DFT results

compound & space group & method & result \\
\hline
orthorhombic ordered In$_{0.4}$Ga$_{0.4}$Al$_{0.2}$As & Imm2, orthorhombic & r2SCAN+D3(BJ)-ATM & unit cell volume (20 atoms) 492.6 Å³ \\
tetragonal NaCuSe & P4/nmm, tetragonal & DFT-r2SCAN & unit cell volume (6 atoms) 112.1 Å³; volume per atom 18.68 Å³ \\
tetragonal ZrNbPd$_6$ & P4/mmm, tetragonal & DFT-r2SCAN & unit cell volume 125.6 Å³; number of atoms in the cell 8 \\
tetragonal FeBe & P4/mmm, tetragonal & DFT-r2SCAN & unit cell volume 19.16 Å³; number of atoms in the cell 2; volume per atom 9.580 Å³ \\
triclinic Sr$_6$As$_7$N & P1, triclinic & r2SCAN+rVV10 & unit cell volume 386.5 Å³; number of formula units Z 1; volume per atom 27.61 Å³ \\
tetragonal ordered PbTi$_{0.5}$Zr$_{0.5}$O$_3$ & P4/mmm, tetragonal & DFT-r2SCAN & unit cell volume 133.7 Å³; number of atoms in the cell 10 \\
rhombohedral CaPdAlGe & R3m, rhombohedral & DFT-r2SCAN & unit cell volume (hexagonal axes, 12 atoms) 249.7 Å³; volume per atom 20.81 Å³ \\
rhombohedral AuCrO$_2$ & R$\bar{3}$m, rhombohedral & DFT-r2SCAN & unit cell volume (hexagonal axes, 12 atoms) 144.1 Å³ \\
cubic hafnium(IV) oxide & - & DFT-PBE & unit cell volume 130.5 Å³; number of atoms in the cell 12; volume per atom 10.88 Å³ \\
rhombohedral Mg$_2$Ni$_3$Si & R$\bar{3}$m, rhombohedral & DFT-r2SCAN & unit cell volume (hexagonal axes) 232.7 Å³; number of atoms in the cell 18 \\
monoclinic InSb$_3$Se$_6$ & P2$_1$/m, monoclinic & r2SCAN+rVV10 & unit cell volume 551.2 Å³; number of formula units Z 2; volume per atom 27.56 Å³ \\
tetragonal MgLa$_6$In & P4/mmm, tetragonal & DFT-PBEsol & unit cell volume 249.0 Å³; number of formula units Z 1 \\
orthorhombic Zn$_3$Be$_2$O$_5$ & Pna2$_1$, orthorhombic & DFT-r2SCAN & unit cell volume (Z = 4) 379.6 Å³ \\
tetragonal MgTlAlTe$_4$ & I$\bar{4}$, tetragonal & DFT-PBEsol & unit cell volume (14 atoms) 461.5 Å³; volume per atom 32.96 Å³ \\
orthorhombic Rh$_3$Cd$_2$Ge & Cmmm, orthorhombic & DFT-r2SCAN & unit cell volume 185.2 Å³; number of atoms in the cell 12; volume per atom 15.43 Å³ \\
tetragonal CsNaLiTaS$_4$ & I$\bar{4}$, tetragonal & rSCAN & unit cell volume (16 atoms) 444.8 Å³ \\
orthorhombic V$_2$RhCoGe$_2$ & Pmn2$_1$, orthorhombic & DFT-PBEsol & unit cell volume 159.1 Å³; number of atoms in the cell 12 \\
Cs2K4Zn2O5 & C2/m & DFT-r2SCAN & unit cell volume (26 atoms) 546.5 Å³; volume per atom 21.02 Å³ \\
cubic Nb$_3$Mn & Fm$\bar{3}$m, cubic & DFT-r2SCAN & unit cell volume (Z = 4) 267.4 Å³ \\
tetragonal Ba$_3$O(O$_2$)$_2$ & I4mm, tetragonal & DFT-r2SCAN & unit cell volume (Z = 2) 293.0 Å³ \\
cubic TaNi$_7$ & Fm$\bar{3}$m, cubic & DFT-PBEsol & unit cell volume (Z = 4) 357.6 Å³; volume per atom 11.18 Å³ \\
triclinic Si$_6$CSn$_4$Ge & P1, triclinic & DFT-PBEsol & unit cell volume (Z = 1) 266.8 Å³ \\
rhombohedral Ga$_2$B$_3$NAs$_4$ & R3m, rhombohedral & DFT-PBEsol & unit cell volume (hexagonal axes, 30 atoms) 464.3 Å³ \\
Mg2Zn2SSe3 & P3m1 & PET-OMAD-S (machine-learned potential) & unit cell volume (8 atoms) 186.7 Å³ \\